Simulation summary

Within MS-B86bl, an isolated sheet of Bi2SbGaTe6 (Pm, no. 6) (2 layers thick) (remark: doubtful: the gap is so narrow that the bands may be crossed or inverted) is found to have a theoretical band gap of 0.10 eV. Ti2ZnN (R-3m) was studied in vdW-DF-C09, where its theoretical band gap equals 0.00 eV. calomel (HgCl) (lattice parameters and atomic positions from r2SCAN+rVV10) was studied in LC-ωPBE, where its theoretical band gap equals 8.22 eV. When it is measured, the band gap is 3.5 eV. Ca3CuN2O (P4/mmm, no. 123) (+3% [001] uniaxial strain, lateral dimensions fixed) was studied in HSE12s, where its theoretical band gap equals 0.00 eV. MgWO4·H2O (C2/c, no. 15) was studied in HSE, where its theoretical band gap equals 6.48 eV. BaCN2 (P3_121, no. 152) was studied in r²SCAN, where its theoretical band gap equals 3.49 eV. the magnesium niobium fluoride MgNbF6 (C2/m, no. 12) was studied in HSE, where its theoretical band gap equals 2.34 eV. Hg2Zn3S2Se3 (Imm2) was studied in B3LYP, where its theoretical band gap equals 1.10 eV.